Computed values

AsPSiZn (Cc), V_{P} center, in the growth limit that most favours this defect / r²SCAN with HSE06 band edges / midgap formation energy 2.52 eV
Ag2Au7 (P-62m) / r2SCAN / shear modulus 17.2 GPa / Young's modulus 49.7 GPa / Poisson ratio 0.44 / theoretical density 16.7 g/cm^3 / bulk modulus 138 GPa / A^U 2.9
Ca4Cd2SbAsBi2 (Cm) / SCAN+rVV10 / harmonic mean of the directional hole effective masses 0.101 m_e
AlGeO3 (P-31m) / r2SCAN / heat of formation -2.11 eV per atom
CaCu2Se2 (P-3m1) / PBEsol / lowest Γ-point phonon frequency excluding acoustic modes (imaginary reported as negative) 50.48 cm-1
Al5Mn6Ti (Immm) / r2SCAN / shear modulus 57 GPa
Ag3PSe4 (Pmn21) / r2SCAN / one-dimensional rms displacement of Ag atoms at 298 K 0.196 angstrom / one-dimensional rms displacement of P atoms at 298 K 0.116 angstrom / one-dimensional rms displacement of Se atoms at 298 K 0.146 angstrom
AgIn2PSe2 (I-4m2), at 300 K / r²SCAN+rVV10 / lattice thermal conductivity along the a axis within a single 100 nm grain 1.4 W/(m·K) / phonon thermal conductivity in the b direction inside one 100 nm grain 1.4 W/(m·K) / lattice thermal conductivity along the c axis within a single 100 nm grain 0.45 W/(m·K)
Ge4Pt3ScSr2 (P-4m2) / r2SCAN / lightness (L*) 77 / CIELAB a* -2 / CIE 1976 b* coordinate 1 / C* value in CIELAB color space 2
alpha-quartz O2Si, S_{O} center / HSE06 (remark: S_O(+2) may not be converged; the host may rearrange around S_O(+2); shallow levels aren't counted) / highest stable q 2 e
Cu2N4Sr5 (P4/ncc) / r²SCAN shifted to the HSE06 gap / calculated absorption onset relative to the band gap 0.04 eV / photon energy hν at the 10 per micron onset of direct absorption 1.18 eV / optical absorption coefficient for vertical transitions at a wavelength of 589 nm 5.7 per μm / ideal solar conversion efficiency of a 0.5 micron thick PV cell without phonon-assisted absorption 24.3 %
beta-AsLiSe2, As_{Se} center, lattice site 4a (0.26 0.29 0.28), growth environment most favourable for its incorporation / r²SCAN with HSE06 band edges / midgap formation energy 0.76 eV
ClO4PSn2 (Ama2) / r2SCAN / heat of formation -1.84 eV per atom
S2Sb2Te (R3m) / LAK / calculated Eg^dir 0.943 eV
SiO2 (10-10) (P3221)/AlInN2 (010) (Pmc21) [wurtzite (10-10)] stack / r²SCAN+rVV10 / shortest interatomic distance across the interface 1.76 angstrom
rhombohedral Sb (R-3m), +3% biaxial strain in the (10-10) plane / PBEsol / lowest Γ-point phonon frequency excluding acoustic modes (imaginary reported as negative) 85.55 cm-1
Ni3Sb2 (Ibam) / r2SCAN / antimony electric field gradient (Vzz) 9.25 ×10²¹ V/m² / η of the EFG at Sb 0.16 / modulus of the antimony nuclear quadrupole coupling e²Qq/h 122 MHz / highest-frequency Sb NQR line 36.3 MHz
C2Co3Cr6NiSi2 (Pmm2) / r2SCAN / bulk modulus B0 159 GPa
brannerite-type O6V2Zn (C2/m), Li_{Zn} center / r²SCAN with HSE06 band edges / no. of unpaired e⁻ (charge +3) 0.00 / no. of unpaired e⁻ (charge +2) 1 / no. of unpaired e⁻ (charge +1) 0.00 / no. of unpaired e⁻ (charge -1) 0.00
B5Be2O11Y (Pna21) / r2SCAN / hole effective mass along the c axis 4.3 m_e / b-axis hole mass mh,b 7.4 m_e
As3SbSe2Y6 (C2/m) / r²SCAN+rVV10 / antimony electric field gradient (Vzz) 1.71 ×10²¹ V/m² / η of the EFG at Sb 0.22 / modulus of the antimony nuclear quadrupole coupling e²Qq/h 22.4 MHz / highest-frequency Sb NQR line 6.67 MHz / selenium electric field gradient (Vzz) -1.23 ×10²¹ V/m² / η of the EFG at Se 0.31
BaBiMgO6Sr (F-43m) / r2SCAN / N(EF) 0.50 per eV per atom
BaO8P2Ti (P-3m1) / HSE06 / calculated Eg^dir 4.162 eV / elastic modulus C11 40.28 GPa / elastic modulus C12 258.7 GPa / elastic modulus C13 31.43 GPa / elastic modulus C33 78.75 GPa / elastic modulus C44 -56.83 GPa
Ga10IrLa2 (I4/mmm) / r2SCAN / theoretical density 7.65 g/cm^3
TaRu3B (Pm-3m) / r2SCAN / bulk modulus B0 295 GPa
wolframite InO4Ta (P2/c) / PET-OMAD-S (machine-learned potential) / GH 68.47 GPa / VRH Young's modulus 181.8 GPa / isotropic Poisson ratio (VRH) 0.327 / longitudinal wave velocity of the polycrystalline aggregate 5.689 km s⁻¹ / transverse acoustic velocity vT in polycrystalline form 2.883 km s⁻¹ / θD from elastic constants 419.2 K
AlReO4 (I41md) / r2SCAN / shear modulus 128 GPa / Young's modulus 329 GPa
K2Te (Fm-3m) / r²SCAN+rVV10 / potassium 3p occupation number per atom 6.0 / centroid of the occupied K 3p PDOS (E_VBM = 0) -13.37 eV / tellurium 5s occupation number per atom 1.8 / centroid of the occupied Te 5s PDOS (E_VBM = 0) -8.65 eV / tellurium 5p occupation number per atom 5.4 / centroid of the occupied Te 5p PDOS (E_VBM = 0) -0.21 eV
Ta5Sb4 (I4/m) / r2SCAN / bulk modulus B0 111 GPa
amorphous Hf77Al23 oxide / r²SCAN+rVV10 (remark: a learned potential made the glass) / Cahill-Watson-Pohl minimum thermal conductivity at T = 300 K 0.97 W/(m·K) / high-temperature minimum thermal conductivity (Cahill model) 1.1 W/(m·K) / longitudinal sound velocity 4.91 km s⁻¹ / transverse elastic wave velocity 2.66 km s⁻¹
As4Cd2GeSi (I-4), O_{As} center / r²SCAN+rVV10 with HSE06 band edges / no. of unpaired e⁻ (charge +1) 0.00 / no. of unpaired e⁻ (charge 0) 1 / no. of unpaired e⁻ (charge -1) 0.00
film of crystalline Mo3Tl on amorphous ZrO2, with 2 O/nm² at the interface / r2SCAN (remark: a learned potential made the glass) / work function of the metal surface exposed by separating the interface 4.660 eV / work per unit area to separate the interface without relaxation 2.746 J m-2